Simulation summary

crystal & symmetry & method & result \\
\hline
Zn3Ta3C & #227 & r2SCAN meta-GGA & average Bader volume of Ta 15.0 Å^3; average Bader volume of Zn 14.4 Å^3; average Bader volume of C 11.1 Å^3 \\
Zn2Au8Ag3 & #65 & r2SCAN meta-GGA & average Bader volume of Ag 17.4 Å^3; average Bader volume of Au 20.8 Å^3; average Bader volume of Zn 11.6 Å^3 \\
V2PdC & R-3m & r2SCAN meta-GGA & average Bader volume of V 9.1 Å^3; average Bader volume of Pd 18.7 Å^3; average Bader volume of C 10.2 Å^3 \\
Mg2NiRh2PdZn2 & P-4m2 & r2SCAN meta-GGA & average Bader volume of Mg 5.0 Å^3; average Bader volume of Ni 15.5 Å^3; average Bader volume of Rh 20.4 Å^3; average Bader volume of Pd 19.1 Å^3; average Bader volume of Zn 12.2 Å^3 \\
La2InBi5 & Cmmm & r2SCAN+rVV10 & average Bader volume of La 23.8 Å^3; average Bader volume of In 27.3 Å^3; average Bader volume of Bi 33.4 Å^3 \\
Ag2KAsSe3S & #8 & r2SCAN+rVV10 & average Bader volume of K 20.6 Å^3; average Bader volume of Ag 23.5 Å^3; average Bader volume of As 16.7 Å^3; average Bader volume of Se 30.6 Å^3; average Bader volume of S 27.3 Å^3 \\
Ba2Sb2O2Se3 & #12 & r2SCAN+rVV10 & average Bader volume of Ba 25.5 Å^3; average Bader volume of Sb 23.5 Å^3; average Bader volume of O 15.1 Å^3; average Bader volume of Se 34.3 Å^3 \\
C16H14CoN4O2S2 & P-1 & r2SCAN+rVV10 & average Bader volume of Co 9.8 Å^3; average Bader volume of C 10.0 Å^3; average Bader volume of O 18.6 Å^3; average Bader volume of N 15.1 Å^3; average Bader volume of H 6.0 Å^3; average Bader volume of S 29.3 Å^3 \\
Al3IrNi2Ti3 & #189 & r2SCAN meta-GGA & average Bader volume of Ti 10.6 Å^3; average Bader volume of Ni 20.8 Å^3; average Bader volume of Ir 29.3 Å^3; average Bader volume of Al 8.7 Å^3 \\
ScMg2Al & Pmmm & r2SCAN meta-GGA & average Bader volume of Sc 14.5 Å^3; average Bader volume of Mg 13.1 Å^3; average Bader volume of Al 41.4 Å^3 \\
Pt3Bi2Se2 & I213 & r2SCAN meta-GGA & average Bader volume of Pt 21.8 Å^3; average Bader volume of Bi 23.8 Å^3; average Bader volume of Se 23.2 Å^3 \\
Ti2ZrSc3N6 & #12 & r2SCAN meta-GGA & average Bader volume of Sc 8.6 Å^3; average Bader volume of Zr 10.6 Å^3; average Bader volume of Ti 8.1 Å^3; average Bader volume of N 12.8 Å^3 \\